First-principles data

HSE06 run on polar orthorhombic hafnia (space group Pca2₁, no. 29), Ti-Sr pair (Ti_Hf–Sr_Hf) (remark: the host may rearrange around Sr_Hf–Ti_Hf(+2)) finished: net spin moment at charge +2 = 2 μ_B